Formula  Space group  Theory  S_vib at 50 K [J/(mol K)]  S_vib at 100 K [J/(mol K)]  S_vib at 200 K [J/(mol K)]  S_vib at 298 K [J/(mol K)]  S_vib at 600 K [J/(mol K)]  S_vib at 1000 K [J/(mol K)]
spodiosite-type Ca2CrO4Cl  -  r²SCAN+U  11.2  46.4  120.8  179.2  300.8  397.6
Ti3Si2  P4/mbm, No. 127  r²SCAN  2.5  19.0  66.0  105.5  186.0  248.0
PbYCuS3  Pnma, No. 62  r²SCAN  36.0  86.4  166.2  220.8  321.6  397.8
suolunite (Ca2Si2O5(OH)2·H2O)  Fdd2, No. 43  r²SCAN  11  50  141  222  411  579
NiSbF5  P-1, No. 2  r²SCAN+U  19.6  57.4  128.1  184.1  296.1  382.9
Ba2SrSeO6  Fm-3m, No. 225  r²SCAN  24  77  169  242  396  518
BaGd2Sc2O7  P42/mnm  r²SCAN  20  72  182  272  460  607
UBr2Cl2  C2/m, No. 12  r²SCAN+rVV10  45.0  96.5  169.0  215.5  300.5  364.0